Calculated properties

compound, symmetry, method, result
AlGa2NP2, "Imm2, No. 44", PBEsol, unit cell volume (Z = 2) 199.1 Å³; volume per atom 16.59 Å³
wurtz-stannite CdCu2SiSe4, -, r2SCAN, unit cell volume 358.6 Å³; number of formula units Z 2